First-principles data

- PtSn [#221]: AM05 unit cell volume 37.21 Å³, number of atoms in the cell 2, volume per atom 18.60 Å³
- Li4PdO3 [Pmmm]: DFT (r2SCAN) volume of the unit cell 74.64 Å³, number of atoms in the cell 8
- LiHS [#26]: DFT (r2SCAN) unit cell volume 188.5 Å³, number of formula units Z 4
- Pd$_{2}$CuSn [#123]: r2SCAN-L volume of the unit cell (Z = 1) 62.87 Å³
- 8H-ZnS [#186]: r2SCANh volume of the conventional unit cell (16 atoms) 313.3 Å³
- β-NaCaAlF$_{6}$: DFT (r2SCAN) cell volume V (27 atoms) 347.8 Å³
- K2MnZr2Se6 [C2/m]: r2SCAN+rVV10 unit cell volume (Z = 2) 603.9 Å³
- LaYNb$_{2}$O$_{8}$ [#82]: DFT (r2SCAN) unit cell volume (Z = 2) 318.0 Å³, volume per atom 13.25 Å³
- Ag$_{4}$CuAuIn$_{2}$ [#25]: vdW-DF-C09 volume of the unit cell 140.4 Å³, number of atoms in the cell 8, volume per atom 17.55 Å³
- H2 S1 Th1 [No. 59]: DFT (r2SCAN) volume of the conventional unit cell (Z = 2) 114.6 Å³, volume per atom 14.33 Å³
- rock-salt ZrC [Fm-3m]: rSCAN conventional cell volume (Z = 4) 103.7 Å³
- Zr$_{3}$SiSe [#63]: MACE-MPA-0 (machine-learned potential) volume of the unit cell 410.0 Å³, number of formula units Z 4, volume per atom 20.50 Å³
- BaRh$_{2}$Zn [#166]: DFT (r2SCAN) unit cell volume (hexagonal axes, 12 atoms) 282.2 Å³
- BiScS2 [C2/c]: r2SCAN+rVV10 unit cell volume 390.4 Å³, number of atoms in the cell 16
- Mg8SiGe3 [Pm-3m]: DFT (r2SCAN) volume of the unit cell 255.8 Å³, number of atoms in the cell 12, volume per atom 21.31 Å³
- Ru$_{2}$AgGa$_{4}$ [#139]: AM05 unit cell volume (14 atoms) 216.0 Å³, volume per atom 15.43 Å³